- hexagonal SrPdGa in P6̄2m, hexagonal: AM05 unit-cell volume 194.8 Å³, number of formula units Z 3
- tetragonal MoRuRhSi in I4/mmm, tetragonal: PET-OMat-S (machine-learned potential) unit-cell volume (16 atoms) 219.2 Å³, volume per atom 13.70 Å³
- hexagonal K₃P in P6₃/mmc, hexagonal: HSE06 unit-cell volume 280.7 Å³, number of atoms in the cell 8
- beta1-NiZn: PBEsol unit-cell volume (Z = 1) 22.99 Å³, volume per atom 11.50 Å³